Simulation summary

| compound | space group | system | theory | remark | result |
|---|---|---|---|---|---|
| 4H-carborundum | - | B-on-Si substitution paired with a vanadium-on-Si substitution | HSE06 hybrid DFT | - | association energy (Fermi energy at the valence band edge, positive = bound) 0.28 eV; association energy (Fermi energy at mid-gap, positive = bound) 0.12 eV; association energy (Fermi energy at the conduction band edge, positive = bound) -0.39 eV; association energy (neutral pair from neutral constituents, positive = bound) 1.36 eV |
| beta-Ga2O3 | C2/m | Be on Ga's site next to a vacancy of Ga | r2SCAN meta-GGA | Be_Ga–v_Ga can rearrange into a lower defect; the host may rearrange around v_Ga(-2); v_Ga can rearrange into a lower defect | association energy (Be$_{\mathrm{Ga}}$′ + V$_{\mathrm{Ga}}$′′ ⇌ (Be$_{\mathrm{Ga}}$–V$_{\mathrm{Ga}}$)′′′, positive = bound) -0.38 eV |